Simulation summary

InGaZnO4 (indium gallium zinc oxide) in P2/m, Al substitutional on Zn adjacent to the Ga vacancy, modeled as an ordered alloy by PBE0 (remark: the host may rearrange around Al_Zn–v_Ga(+1); Al_Zn–v_Ga can rearrange into a lower defect; the host may rearrange around v_Ga(0); v_Ga can rearrange into a lower defect) => binding energy E_b (energy cost of separating the pair) for Al_Zn (q = +1) + V_Ga (q = 0) → (Al_Zn–V_Ga) (q = +1) 0.73 eV